Computed values

At the r2SCAN+rVV10 level, P-3m1 CaI2 (0001) covered by P63/mcm Sc5Si3 (0001) (remark: this method failed a lab check: work of separation) shows a work per unit area to separate the interface into two free surfaces of 0.475 J/m².
At the r2SCAN+rVV10 level, Li (110) on top of NbC (110) shows a reversible work per unit area to separate the interface into two free surfaces of 2.71 J/m², a Wad (capped at 2γ_metal) of 1.10 J/m², a Young–Dupré contact angle of 0 deg and a separation between the metal and substrate slabs of 1.70 angstrom.
At the r2SCAN+rVV10 level, P213 ZrOS(100) on Fm-3m MgS(100) shows a work per unit area to separate the interface into two free surfaces of 1.07 J/m², a closest atomic contact across the interface of 1.97 angstrom and an interfacial dipole of 0.107 eV.
According to r2SCAN+rVV10, Fm-3m PbS (110) covered by Fd-3m LaRu2 (110) (remark: this method failed a lab check: work of separation) has a work per unit area to separate the interface into two free surfaces of 2.09 J/m².
At the r2SCAN+rVV10 level, Pm-3m Ti3AlC (100) covered by I4/mmm In (001) shows a work per unit area to separate the interface into two free surfaces of 2.08 J/m², a closest atomic contact across the interface of 2.90 angstrom and a work function of In minus that of Ti3AlC of 0.328 eV.
At the r2SCAN+rVV10 level, P63/mmc MoSe2 (0001) covered by P4/nmm LaOCl (001) shows a work per unit area to separate the interface into two free surfaces of 0.253 J/m², a closest atomic contact across the interface of 3.57 angstrom and an interfacial dipole of 0.0108 eV.
At the r2SCAN+rVV10 level, Pnma BaCl2(001) on F-43m InSb(111)A shows a work per unit area to separate the interface into two free surfaces of 0.54 J/m² and a closest atomic contact across the interface of 2.76 angstrom.
At the r2SCAN+rVV10 level, I-42m Zr3GeO8 (001) covered by P63mc GaN (10-10) shows a work per unit area to separate the interface into two free surfaces of 1.44 J/m², a closest atomic contact across the interface of 1.92 angstrom and an interfacial dipole of -0.218 eV.
According to r2SCAN+rVV10, Pnma GeS (100) covered by Fm-3m NaI (100) has a work per unit area to separate the interface into two free surfaces of 0.266 J/m², a closest atomic contact across the interface of 3.58 angstrom and an interfacial dipole of -0.0780 eV.
According to r2SCAN+rVV10, Cmcm CaSO4 (100) covered by C2/m Ni3Sn4 (20-1) (remark: this method failed a lab check: work of separation) has a work per unit area to separate the interface into two free surfaces of 0.34 J/m².
According to r2SCAN+rVV10, NiAl (110) on top of Ta-terminated Ta2N (0001) has a reversible work per unit area to separate the interface into two free surfaces of 4.56 J/m², a Wad (capped at 2γ_metal) of 4.00 J/m², a Young–Dupré contact angle of 0 deg and a separation between the metal and substrate slabs of 2.10 angstrom.
According to r2SCAN+rVV10, Fm-3m LiBr(100) on F-43m ScNiSb(100) has a work per unit area to separate the interface into two free surfaces of 0.526 J/m², a closest atomic contact across the interface of 2.53 angstrom and an interfacial dipole of -0.611 eV.
According to r2SCAN+rVV10, NiAl(110) on Sn-ended Ti2SnC(0001) (211 MAX structure) has a reversible work per unit area to separate the interface into two free surfaces of 2.00 J/m², a Wad (capped at 2γ_metal) of 2.00 J/m², a Young–Dupré contact angle of 90 deg and a separation between the metal and substrate slabs of 2.43 angstrom.
According to r2SCAN+rVV10, F-43m ZnTe(100) on I-42m Cu2CdSiTe4(001) has a work per unit area to separate the interface into two free surfaces of 0.905 J/m², a closest atomic contact across the interface of 2.55 angstrom and an interfacial dipole of 0.676 eV.
According to r2SCAN+rVV10, Fm-3m Rb2PtCl6(110) on Fd-3m Si(110), fit 2 has a work per unit area to separate the interface into two free surfaces of 0.626 J/m², a closest atomic contact across the interface of 2.12 angstrom and an interfacial dipole of 0.897 eV.
At the r2SCAN+rVV10 level, I4/mmm Mn3Ga (001) covered by Fm-3m Co2FeAl (100) shows a work per unit area to separate the interface into two free surfaces of 5.68 J/m², a closest atomic contact across the interface of 2.46 angstrom and a work function of Co2FeAl minus that of Mn3Ga of -0.08 eV.